{"formula": "La2Sn2Te (lanthanum tin telluride)", "sg": "R-3m", "xc": "HSE06", "min. optical phonon freq. at Γ (imag. as negative) [cm⁻¹]": 75.01}
{"formula": "Al6Si5 (aluminum silicide)", "sg": "R-3c", "case": "under uniaxial strain of +1% in the [0001] direction", "xc": "HSE06", "calculated Eg (direct) [eV]": 1.311, "directionally averaged hole effective mass (harmonic mean) [m_e]": 0.353, "energy relative to the unstrained structure [meV atom⁻¹]": 0.950, "axial stress under uniaxial loading (tensile positive) [GPa]": 1.617}
{"formula": "Zr3In/AlN (0001)", "xc": "r2SCAN with HSE06 band edges", "remark": "this method failed its lab check", "ΦBn [eV]": 2.68, "ΦBp [eV]": 2.92}
{"formula": "Li2BaNb2O7 (lithium barium niobium oxide)", "sg": "C2/m", "xc": "r2SCAN", "energy above the convex hull [meV atom⁻¹]": 18, "E_coh [eV per atom]": 6.07, "volumetric mass density [g/cm³]": 5.17}
{"formula": "Ba3Th2ZrAs6 (barium thorium zirconium arsenide)", "sg": "C2/m", "xc": "HSE06", "calculated band gap [eV]": 0.28}
{"formula": "MoB", "sg": "I41/amd", "case": "+2.25% shear strain between [110] and [001]", "xc": "PBEsol", "min. optical phonon freq. at Γ (imag. as negative) [cm⁻¹]": 162.7}
{"formula": "intermetallic V2TaSn", "sg": "Cmcm", "case": "in the unit cell of Ti2TaSn", "xc": "r2SCAN", "min. optical phonon freq. at Γ (imag. as negative) [cm⁻¹]": 64.61}
{"formula": "intermetallic AgCu6", "sg": "Immm", "case": "(110) surface, 4.2 Å slab", "xc": "r2SCAN+SOC", "work function [eV]": 4.70}